Computed values

monoclinic HgAlInS2Te2 (C2, No. 5) by HSE06@PBE => computed smallest direct gap 1.509 eV